Calculated properties

Crystal & Space group & Theory & Result \\
\hline
La2SbO5 & P-1 & r²SCAN+rVV10 & unit cell volume 1012 Å³; number of atoms in the cell 64 \\
Mo4Al3Ge5 & P3212, trigonal & DFT (r2SCAN) & unit cell volume 537.5 Å³; number of formula units Z 3 \\